Calculated properties

Cs5CoSO2 (space group #123) was studied in PBEsol, where its volume of the conventional unit cell (Z = 1) equals 305.8 Å³.